Simulation summary

r²SCAN predicts that CaAg$_2$HfO$_4$ (calcium silver hafnium oxide) [C2/m] has a conventional cell volume (Z = 2) of 245.8 Å³.
TM gives HgSb$_2$ (mercury antimonide) [P-3m1] a volume of the conventional unit cell of 82.29 Å³ and a number of formula units Z of 1.
optB88-vdW predicts that the Li-Rh-Al compound LiRhAl$_2$ [Fm-3m] has a cell volume (16 atoms) of 219.5 Å³ and a volume per atom of 13.72 Å³.
SevenNet-0 (machine-learned potential) gives BaAl$_2$SnO$_6$ (barium aluminum tin oxide) [R32] a unit cell volume (hexagonal axes) of 344.3 Å³ and a number of formula units Z of 3.
HSE06 gives HfRhNiZn [I-4m2] a unit-cell volume (Z = 2) of 116.1 Å³.
PBEsol gives Ru3Pt [Imm2] a volume of the conventional unit cell of 109.8 Å³ and a number of atoms in the cell of 8.
PBEsol gives ordered Cs$_{0.5}$K$_{1.5}$PbO$_3$ [Pm] a unit cell volume of 234.6 Å³, a number of atoms in the cell of 12 and a volume per atom of 19.55 Å³.
r²SCAN+D3(BJ) gives Sn$_4$SbAs$_2$ [I-42m] a unit cell volume of 417.0 Å³ and a number of atoms in the cell of 14.
MACE-MPA-0 (machine-learned potential) gives Hf$_2$ZrSiO$_8$ [I-4m2] a conventional cell volume of 295.7 Å³ and a number of atoms in the cell of 24.
MACE-MPA-0 (machine-learned potential) predicts that FeCo6Ga3 [P21/m] has a unit cell volume (20 atoms) of 235.8 Å³ and a volume per atom of 11.79 Å³.
SCAN gives GaAlO$_3$ (gallium aluminum oxide) [R3m] a cell volume (hexagonal axes) of 142.0 Å³ and a number of formula units Z of 3.
r²SCAN predicts that the Ba-La-Ru compound BaLa$_2$Ru [R3m] has a unit-cell volume (hexagonal axes) of 470.0 Å³, a number of atoms in the cell of 12 and a volume per atom of 39.17 Å³.
r²SCAN+D4 gives B$_{16}$PoSe$_{15}$ [Cm] a unit cell volume of 1076 Å³ and a number of formula units Z of 2.
PBE+U gives K$_2$VOF$_5$ [C2/c] a unit cell volume (36 atoms) of 628.9 Å³.
r²SCAN predicts that RbNa$_2$VO$_4$ (rubidium sodium vanadium oxide) [I-42m] has a volume of the conventional unit cell of 250.1 Å³ and a number of formula units Z of 2.
r²SCAN+rVV10 predicts that the Na-Ca-Bi compound NaCaBi [F-43m] has a unit-cell volume (Z = 4) of 413.0 Å³.
PET-MAD-S 1.6+D3(BJ) (machine-learned potential) predicts that ScBiSb$_2$Se$_3$Te$_3$ [Pm] has a volume of the conventional unit cell of 296.0 Å³, a number of atoms in the cell of 10 and a volume per atom of 29.60 Å³.
r²SCAN gives Mg$_3$ZnO$_4$ (magnesium zinc oxide) [Imm2] a cell volume of 177.1 Å³ and a number of formula units Z of 2.
PBE gives MgZn$_3$O$_4$ (magnesium zinc oxide) [P3m1] a cell volume of 98.77 Å³ and a number of formula units Z of 1.
PBE predicts that purple plague (AuAl2) [Fm-3m] has a volume of the conventional unit cell (12 atoms) of 222.3 Å³ and a volume per atom of 18.52 Å³.
r²SCAN+D3(BJ) predicts that Hf$_3$Zr$_2$S$_5$Se$_5$ [Cm] has a cell volume V of 717.1 Å³ and a number of formula units Z of 2.
HSE06 gives Ta$_2$TiMoSi$_4$ (tantalum titanium molybdenum silicide) [Pmm2] a cell volume V (Z = 1) of 121.5 Å³.
PBEsol predicts that Ga$_2$GeTe$_4$ [I-4m2] has a cell volume of 371.6 Å³ and a number of formula units Z of 2.
PET-OMAD-S (machine-learned potential) predicts that CdAs$_2$O$_6$ [P-31m] has a conventional cell volume of 102.0 Å³ and a number of formula units Z of 1.
r²SCAN+rVV10 gives Na$_2$SrCl$_4$ (sodium strontium chloride) [Cmcm] a unit-cell volume of 678.7 Å³, a number of atoms in the cell of 28 and a volume per atom of 24.24 Å³.
LDA predicts that PbSi$_7$C$_8$ [P3m1] has a unit cell volume of 176.7 Å³ and a number of formula units Z of 1.
LDA predicts that ScSbSTe2 [R3m] has a unit-cell volume (hexagonal axes, Z = 3) of 391.9 Å³.
r²SCAN gives CaSi2O5 [P-1] a volume of the unit cell (32 atoms) of 330.2 Å³.
r²SCAN+SOC predicts that the Zr-Mo compound Zr$_3$Mo [P4/nmm] has a unit cell volume of 168.2 Å³, a number of atoms in the cell of 8 and a volume per atom of 21.03 Å³.
r²SCAN predicts that MgLaNO [Pmc2$_1$] has a cell volume V (8 atoms) of 131.2 Å³.
r²SCAN gives ScAl(BO3)2 [R-3] a volume of the unit cell (hexagonal axes, Z = 3) of 267.9 Å³.
HSE06 gives CaLaPd2Pb2 [P-3m1] a cell volume V (6 atoms) of 146.2 Å³.